Simulation summary

| Crystal | Space group | System | Method | Remark | Result |
|---|---|---|---|---|---|
| monoclinic TcFe₂Sr₃O₉ | C2/m, #12 | - | r2SCAN+U | - | density of electronic states at ε_F 0.20 per eV per atom |
| orthorhombic GeTaO₄ | Imma, #74 | - | r2SCAN meta-GGA | - | volume 14 Å³/atom |
| wurtzite gallium mononitride | - | diffusion of interstitial K, singly positive | r2SCAN meta-GGA | this method missed its lab check | activation energy for migration in the (0 0 1) plane 0.48 eV |
| triclinic AlInCu₂Se₃S | P1, #1 | - | r2SCAN meta-GGA | signs depend on the cell's orientation | SHG coefficient d33 -4.00 pm/V; SHG coefficient d23 -3.89 pm/V; SHG coefficient d22 -3.20 pm/V; SHG coefficient d16 2.11 pm/V |